Calculated properties

We ran Boltzmann equation in PET-MAD, on a structure that the potential relaxed and DFT didn't on sulvanite-type copper vanadium selenide (temperature: 300, grain: 50) and found that its average lattice thermal conductivity at room temperature for a grain size of 50 nm (BTE, machine-learning potential) is 2.30 W/(m·K).